Calculations on Li₃AsSe₄ (Pmn2₁, No. 31) with r2SCAN with spin–orbit coupling yield a valence spin splitting of 12 meV, a valence spin splitting coefficient α of 0.20 eV Å and a conduction spin splitting of 0.00 meV.
Calculations on SnGeOF₂ (C2/m, No. 12) with r2SCAN with spin–orbit coupling yield a valence spin splitting of 0.00 meV, a valence spin splitting coefficient α of 0.00 eV Å, a conduction spin splitting of 0.00 meV and a conduction spin splitting coefficient α of 0.00 eV Å.
Calculations on scheelite-type BaMoO4 (I41/a) with r2SCAN with spin–orbit coupling yield a valence spin splitting of 0.00 meV, a valence spin splitting coefficient α of 0.00 eV Å, a conduction spin splitting of 0.00 meV and a conduction spin splitting coefficient α of 0.00 eV Å.
Calculations on ThH2Cl2 (R-3m) with r2SCAN with spin–orbit coupling yield a valence spin splitting of 0.00 meV, a valence spin splitting coefficient α of 0.00 eV Å, a conduction spin splitting of 0.00 meV and a conduction spin splitting coefficient α of 0.00 eV Å.
With r2SCAN with spin–orbit coupling, we obtain for SO2ClF (Pca21) a valence spin splitting of 0.00 meV and a conduction spin splitting of 0.00 meV.
With r2SCAN with spin–orbit coupling, we obtain for Sr₂P₃ (P2₁/c, No. 14) a valence spin splitting of 0.00 meV, a valence spin splitting coefficient α of 0.00 eV Å, a conduction spin splitting of 0.00 meV and a conduction spin splitting coefficient α of 0.00 eV Å.
Calculations on Ag₂TiSiO₅ (P4/nmm, No. 129) with r2SCAN with spin–orbit coupling yield a valence spin splitting of 0.00 meV, a valence spin splitting coefficient α of 0.00 eV Å, a conduction spin splitting of 0.00 meV and a conduction spin splitting coefficient α of 0.00 eV Å.
Calculations on K₂Ag₂ThS₄ (C2/m, No. 12) with r2SCAN with spin–orbit coupling yield a valence spin splitting of 0.00 meV, a valence spin splitting coefficient α of 0.00 eV Å, a conduction spin splitting of 0.00 meV and a conduction spin splitting coefficient α of 0.00 eV Å.